Simulation summary

When In₂Al₃As₃P₂ (space group No. 44) is calculated with r2SCAN, the unit cell volume is 479.1 Å³, the number of formula units Z is 2 and the volume per atom is 23.96 Å³.

We ran HSE06 on 1:2 ordered perovskite barium magnesium tantalum oxide and found that its unit cell volume (Z = 1) is 204.7 Å³ and its volume per atom is 13.65 Å³.

When Ni₂₄Pt₅ (space group No. 217) is calculated with r2SCAN, the unit-cell volume (Z = 2) is 665.8 Å³.

We ran PBEsol on MgBi₂O₆ (space group No. 162) and found that its unit cell volume (Z = 1) is 116.2 Å³.

When Na3Ba2CaP2Bi (space group Amm2) is calculated with r²SCAN+D4, the unit-cell volume (Z = 2) is 516.3 Å³.

We ran r²SCAN+rVV10 on KHo2CuSe4 (space group Cmcm) and found that its unit-cell volume is 792.3 Å³, its number of atoms in the cell is 32 and its volume per atom is 24.76 Å³.

We ran r²SCAN+rVV10 on Th₃Sc₃Zr₄Pt₇Au₃Pb₇Sn₃ (space group No. 160) and found that its volume of the unit cell (hexagonal axes) is 2126 Å³ and its number of atoms in the cell is 90.

We ran HISS on Li₂WPd₉ (space group No. 123) and found that its cell volume (12 atoms) is 176.0 Å³.

We ran r²SCAN+U+rVV10 on LiCuO₂ (space group No. 12) and found that its unit cell volume is 372.4 Å³, its number of atoms in the cell is 40 and its volume per atom is 9.310 Å³.

When Pb₂Cd(PO₄)₂ (space group No. 15) is calculated with r²SCAN+rVV10, the unit-cell volume (52 atoms) is 675.0 Å³ and the volume per atom is 12.98 Å³.

When SrMnO(BO₃) (space group No. 62) is calculated with r²SCAN+U, the volume of the conventional unit cell (Z = 4) is 331.0 Å³.

When CuMgAuO2 (space group P4/mmm) is calculated with r2SCAN, the volume of the conventional unit cell (10 atoms) is 122.7 Å³ and the volume per atom is 12.27 Å³.

When AuSO₃ (space group No. 11) is calculated with PBE+D3(BJ), the unit cell volume (20 atoms) is 280.3 Å³.

We ran r2SCAN on Sc₃Bi₂ (space group No. 166) and found that its conventional cell volume (hexagonal axes) is 814.6 Å³ and its number of formula units Z is 6.

We ran PBE on BaAgAs (space group P63/mmc) and found that its unit cell volume is 170.0 Å³ and its number of atoms in the cell is 6.

When ZrNb₃Ge₂ (space group No. 107) is calculated with PBEsol, the volume of the unit cell (12 atoms) is 209.9 Å³ and the volume per atom is 17.49 Å³.

When sodium metaborate (NaBO₂) (space group No. 167) is calculated with PBEsol, the cell volume V (hexagonal axes) is 784.8 Å³ and the number of atoms in the cell is 72.

When NbZn (space group No. 123) is calculated with HSE06, the unit cell volume is 31.97 Å³ and the number of atoms in the cell is 2.

We ran r2SCAN on TcSi₂₃O₄₈ (space group No. 5) and found that its volume of the unit cell is 1849 Å³ and its number of formula units Z is 2.

We ran HSEsol on Si₃CGe₂ (space group No. 119) and found that its cell volume (12 atoms) is 201.0 Å³.

We ran PET-OMat-S (machine-learned potential) on MnCo₄Ni₈ (space group No. 12) and found that its volume of the unit cell is 284.4 Å³ and its number of atoms in the cell is 26.

We ran r²SCAN+rVV10 on BaPbTi₂O₆ (space group No. 25) and found that its volume of the conventional unit cell (Z = 1) is 125.9 Å³ and its volume per atom is 12.59 Å³.

When AgInSnSe₄ (space group No. 82) is calculated with SCAN+rVV10, the cell volume V is 388.4 Å³, the number of atoms in the cell is 14 and the volume per atom is 27.74 Å³.

When SnGeSTe (space group R3m) is calculated with MACE-MPA-0 (machine-learned potential), the unit cell volume (hexagonal axes) is 329.2 Å³ and the number of atoms in the cell is 12.